Within HSE, perovskite MnVO3 in Pnma is found to have a net magnetic moment μ of 0.00 μB/atom. Within HSE, PbGeTe4 in I422 (+1% biaxial strain in the (001) plane, other dimensions held) is found to have a lowest optical-branch frequency at the BZ center (negative for an imaginary mode) of -111.0 1/cm. Within r2SCAN with HSE06 band edges, FeZn13 on an α-Ga2O3 (0001) substrate (remark: this method failed its lab check) is found to have a Schottky barrier to the conduction band of 0.91 eV and a Schottky barrier to the valence band of 3.72 eV. Within r2SCAN+U, SrEuGe2N4 in I-4 is found to have an energy span of the magnon dispersion of 0.61 meV and an exchange stiffness constant Aex of 0.04 pJ/m. YCu2Al intermetallic in P63/mmc was studied in r²SCAN (remark: metallic, and in good metals electrons carry most of the heat), where its Pugh's ductility index (B/G) equals 2.10, its longitudinal sound velocity equals 5.01 km/s, its shear sound velocity equals 2.71 km/s, its average speed of sound equals 3.02 km/s, its Debye temperature θD equals 348 K and its κ_min equals 0.87 W m-1 K-1. HfRhPt4 intermetallic in C2/m was studied in r²SCAN, where its volume-normalised absorption cross-section of a small spherical particle in water over 400–700 nm equals 14 μm²/μm³ and its volume-normalised absorption cross-section of a small spherical particle in water over 700–1350 nm equals 3.6 μm²/μm³. Within r2SCAN+U, FeRh2O6 in P-31m (remark: metallic, and in good metals electrons carry most of the heat) is found to have a Pugh's ductility index (B/G) of 2.47, a longitudinal sound velocity of 6.78 km/s, a shear sound velocity of 3.47 km/s, an average speed of sound of 3.89 km/s, a Debye temperature θD of 531 K and a κ_min of 1.6 W m-1 K-1. Interstitial Bi in Bi3InO6 in R-3 (in the growth that favours it most) was studied in r2SCAN with HSE06 band edges (remark: further charges may be stable), where its formation energy at the VBM for charge state +5 equals -4.49 eV and its formation energy at the VBM for charge state +3 equals -2.57 eV. Within RPBE, the (201) surface of platinum bismuth antimonide PtBiSb in P213 is found to have a work function Φ of 4.23 eV. The (10-11) surface of Y10In3Sn3 in P-62m (ending in Y over Y and Sn and, on the other side, ending in In over Y, YSn, Y, In, Y, Y and Sn) was studied in r²SCAN, where its mean surface energy γ equals 1.17 J/m² and its directionally averaged mean tensile surface stress f equals 0.7 N/m. the silver indium oxide AgIn5O8 in F-43m was studied in r²SCAN, where its elastic constant C11 equals 176 GPa, its elastic constant C12 equals 125 GPa and its elastic constant C44 equals 41.1 GPa. Within r²SCAN, ZrMo in Imma is found to have a zirconium electric field gradient (Vzz) of -3.03 ×10²¹ V/m², an asymmetry parameter of the electric field gradient at Zr of 0.51, an absolute value of eQV_zz/h at the zirconium nucleus of 12.9 MHz, a highest nuclear quadrupole resonance frequency of zirconium of 3.70 MHz, a molybdenum electric field gradient (Vzz) of 3.07 ×10²¹ V/m² and an asymmetry parameter of the electric field gradient at Mo of 0.45. Mg2Pd3Pt intermetallic in Cmmm was studied in r²SCAN, where its 4d-projected local density of states at the Fermi level per eV per palladium atom equals 0.31 and its 5d-projected local density of states at the Fermi level per eV per platinum atom equals 0.56. an aragonite-type NdBO3 (011)/rhombohedral MgB9N (0001) stack was studied in r2SCAN+rVV10, where its ideal work of separation equals 1.03 J/m², its minimum atom–atom distance between film and substrate equals 2.03 Å and its potential step due to the interface dipole equals -1.74 eV. Within r2SCAN+rVV10, the francium ytterbium telluride FrYbTe2 in R-3m is found to have a francium electric field gradient (Vzz) of -28.7 ×10²¹ V/m² and an asymmetry parameter of the electric field gradient at Fr of 0.01. Within DD-RSH-CAM, Tm on Ag's site in AgInW2O8 in P2/c (remark: further charges may be stable; 4f levels left out) is found to have a (2+/+) defect level above the top of the valence band of 3.20 eV and a (2+/+) defect level below the bottom of the conduction band of 1.51 eV.